Calculated properties

formula & symmetry & case & method & remark & result \\
\hline
vertical GaS/Cu₂WS₄ heterostructure of monolayers & - & - & r2SCAN+rVV10 & - & binding energy Eb 12.1 meV/Å²; interfacial distance 3.31 angstrom; interface dipole barrier -0.0625 eV \\
Sc2PtSn & P4/mmm & - & DFT-r2SCAN & - & maximum ρλ over the transport axes 15.0 ×10⁻¹⁶ Ω m² \\
Li₂BaSbP & I4mm & - & PET-MAD-S 1.6 (machine-learned potential) & - & formation energy from the elements -0.97 eV per atom \\
Nb₃MoC₂N₂ & P3m1 & - & PET-OMat-S (machine-learned potential) & - & lowest ω_opt(Γ) (< 0 if imaginary) 111.0 cm⁻¹ \\
C16H12MnN2O4 & P-1 & - & r2SCAN+rVV10 & - & C44 13.9 GPa; C55 17.1 GPa; C66 10.2 GPa; C14 2.3 GPa; C15 -4.1 GPa; C16 0.6 GPa \\
LaPd₄Al & Cmmm & - & DFT-r2SCAN & - & cell volume per atom 18.2 Å^3/atom \\
Ca₂NiIr₂ & Immm & - & DFT-r2SCAN & - & L* (CIELAB colour) 76; color coordinate a* 3; CIE b* 1; C* (CIELAB color) 3 \\
Hf₂Ni₂Sn & Cmmm & - & DFT-r2SCAN & - & formation energy from the elements -0.53 eV per atom \\
K3Sc3Se2STe3 & Cm & +0.8% uniaxial strain along [100] & DFT-r2SCAN & - & lowest ω_opt(Γ) (< 0 if imaginary) 85.49 cm⁻¹; orientationally averaged electronic relative permittivity εr,∞ 6.565; zero-frequency electronic refractive index (directional average) 2.562 \\
MgCdGe₂P₄ & I4̄ & - & PET-OMat-S+D3(BJ) (machine-learned potential) & - & lowest ω_opt(Γ) (< 0 if imaginary) 74.91 cm⁻¹ \\
chalcopyrite MgSiP₂ & I4̄2d & - & RPBE & - & formation energy from the elements -0.43 eV per atom \\
SrMg2Sb2 & P-3m1 & interstitial Sb, in the growth that favours it most & r2SCAN+rVV10 with HSE06 band edges & further charges may be stable & defect formation energy of the -3 charge state for EF at the valence band edge 7.43 eV \\
K₃Pr₃ZrS₈ & R3̄m & - & r2SCAN+rVV10 & - & formation energy from the elements -2.05 eV per atom \\
Zr2S3Se & Cm & - & rVV10 & - & D(E) averaged from about 0.2 eV below to about 0.2 eV above EF 0.467 states/eV per atom \\
K₂CaZn₂O₄ & C2/m & - & DFT-r2SCAN & - & energy spacing of the two uppermost valence bands 0.00 eV \\
K₃NS₂O₆·H₂O & P1̄ & - & DFT-r2SCAN & - & shortest H–O bond length 0.97 angstrom; shortest S–O bond length 1.47 angstrom; shortest N–S bond length 1.60 angstrom; shortest K–O bond length 2.65 angstrom \\